Within r2SCAN+U, CuZnGe2O6 in C2/c is found to have a net moment per formula unit of 0.00 μB. orthorhombic TaMnB₂ in Amm2 was studied in PBEsol (remark: another spin order may be lower), where its total magnetic moment per formula unit equals 1.65 μB. trigonal BaLa₃As₃S in P3m1 was studied in r2SCAN, where its total spin moment equals 0.00 μB/formula unit. cubic La₃In₂Ga₃O₁₂ in Ia-3d was studied in r2SCAN, where its magnetic moment equals 0.00 μB/formula unit.